{"compound": "NiCo6Pt", "space_group": "P-6m2", "method": "MACE-MPA-0 (machine-learned potential)", "volume per atom [Å3/atom]": 11.6}
{"compound": "RhSbO4", "space_group": "I41md", "system": "holes", "method": "r²SCAN + SOC", "remark": "The undoped crystal's own electrons and holes change the coefficient by 10 μV/K or more up to 10¹⁸ per cm³ at 600 K and up to 10²⁰ at 900 K, and the second set's often at heavier doping and lower temperature too. Those values, of which some even have their sign reversed, hang on the gap, and on giving electrons and holes the same relaxation time. r2SCAN usually makes a gap too narrow. HSE06 gives these bands a gap of 1.98 eV", "Seebeck coefficient at 300 K and a carrier concentration of 1e+18 cm⁻³ [μV K⁻¹]": 720, "Seebeck coefficient at 300 K and a carrier concentration of 1e+19 cm⁻³ [μV K⁻¹]": 522, "Seebeck coefficient at 300 K and a carrier concentration of 1e+20 cm⁻³ [μV K⁻¹]": 327, "Seebeck coefficient at 300 K and a carrier concentration of 1e+21 cm⁻³ [μV K⁻¹]": 155}